Task: estimate the PET-MAD-S 1.6 (machine-learned potential) result for orthorhombic Ca3NAs.
Answer: unit-cell volume (20 atoms) 426.2 Å³ and volume per atom 21.31 Å³

Task: estimate the r2SCAN result for Cr2WV (P4/mmm).
Answer: unit-cell volume 52.84 Å³ and number of formula units Z 1

Q: What does MACE-MPA-0 (machine-learned potential) give for Zr8AlIn (P4/m)?
A: The unit-cell volume is 219.1 Å³, the number of atoms in the cell is 10 and the volume per atom is 21.91 Å³.

Task: estimate the r2SCAN+U result for Re2FeO8 (R-3).
Answer: unit-cell volume (hexagonal axes) 5524 Å³, number of atoms in the cell 198 and volume per atom 27.90 Å³

Q: What does r2SCAN+D3(BJ) give for TiMo3S4Te4 (P3m1)?
A: The unit-cell volume (12 atoms) is 261.1 Å³.

Task: estimate the r2SCAN+rVV10 result for Zr3Sb (Pm-3n).
Answer: unit-cell volume 175.0 Å³ and number of formula units Z 2

Q: What does r2SCAN give for Ir3Si2 (R-3c)?
A: The unit-cell volume (hexagonal axes, Z = 6) is 429.0 Å³ and the volume per atom is 14.30 Å³.

Task: estimate the r2SCAN+U result for BaSrNi2O6 (P-6m2).
Answer: unit-cell volume 125.9 Å³ and number of atoms in the cell 10

Q: What does PBEsol give for Zn3Cd4S6Se (R3m)?
A: The unit-cell volume (hexagonal axes, 42 atoms) is 956.5 Å³.

Task: estimate the MACE-MPA-0 (machine-learned potential) result for ReCdBa2O6 (Fm-3m).
Answer: unit-cell volume (40 atoms) 610.1 Å³

Task: estimate the PBE result for CaBaAsI (Pmm2).
Answer: unit-cell volume (Z = 1) 188.2 Å³ and volume per atom 47.05 Å³

Task: estimate the MACE-MPA-0 (machine-learned potential) result for NiRh3Al8 (Pm-3m).
Answer: unit-cell volume 197.9 Å³ and number of atoms in the cell 12

Task: estimate the r2SCAN+D3(BJ)-ATM result for Cs2PdH6 (Fm-3m).
Answer: unit-cell volume (36 atoms) 711.8 Å³

Task: estimate the r2SCAN result for TaVCO (P-6m2).
Answer: unit-cell volume (4 atoms) 46.75 Å³ and volume per atom 11.69 Å³

Q: What does LDA give for ordered Ba0.5Sr0.5NbO3 (P4/mmm)?
A: The unit-cell volume (10 atoms) is 129.5 Å³.

Q: What does PBEsol give for rock-salt SnTe (Fm-3m)?
A: The unit-cell volume is 248.4 Å³ and the number of formula units Z is 4.

Q: What does PBEsol give for InAlGa2AsSb3 (Cm)?
A: The unit-cell volume is 456.4 Å³ and the number of formula units Z is 2.

Task: estimate the r2SCAN result for LaPtAs (P63/mmc).
Answer: unit-cell volume (6 atoms) 135.5 Å³

Task: estimate the r2SCAN result for TiMnCo2Ir2In2 (P-4m2).
Answer: unit-cell volume 118.9 Å³, number of atoms in the cell 8 and volume per atom 14.86 Å³

Q: What does optB86b-vdW give for hexagonal-diamond Ge?
A: The unit-cell volume (4 atoms) is 95.62 Å³ and the volume per atom is 23.91 Å³.

Q: What does r2SCAN+U give for Mo2O5 (C2/c)?
A: The unit-cell volume (56 atoms) is 846.7 Å³.

Q: What does PBEsol give for ZnPt2Y (P4/mmm)?
A: The unit-cell volume (Z = 1) is 68.25 Å³ and the volume per atom is 17.06 Å³.

Q: What does rev-vdW-DF2 give for BaZrO3 (R-3)?
A: The unit-cell volume (hexagonal axes) is 490.8 Å³ and the number of atoms in the cell is 30.

Q: What does PET-OMat-S (machine-learned potential) give for ordered Hf0.5Zr0.5O2 (Cmmm)?
A: The unit-cell volume is 154.7 Å³ and the number of atoms in the cell is 12.

Q: What does PET-OMat-S (machine-learned potential) give for GaCdRhIr (F-43m)?
A: The unit-cell volume is 248.3 Å³ and the number of atoms in the cell is 16.

Task: estimate the r2SCAN+rVV10 result for Mn2VTe5 (P-1).
Answer: unit-cell volume (Z = 2) 410.4 Å³ and volume per atom 25.65 Å³

Task: estimate the PBEsol result for CdIr3B4 (P63/m).
Answer: unit-cell volume (Z = 2) 173.1 Å³

Q: What does PET-MAD-S 1.6 (machine-learned potential) give for MoK2O4 (C2/m)?
A: The unit-cell volume (28 atoms) is 506.2 Å³ and the volume per atom is 18.08 Å³.

Task: estimate the PBEsol result for In3GaP4 (Amm2).
Answer: unit-cell volume 384.4 Å³ and number of formula units Z 2

Task: estimate the BEEF-vdW result for demicheleite-(Br) (BiSBr) (Pnma).
Answer: unit-cell volume (12 atoms) 374.6 Å³

Q: What does r2SCAN give for Te8Se (C2)?
A: The unit-cell volume (Z = 2) is 643.1 Å³.

Task: estimate the r2SCAN result for RbNaI2O6 (Pm).
Answer: unit-cell volume 184.1 Å³ and number of formula units Z 1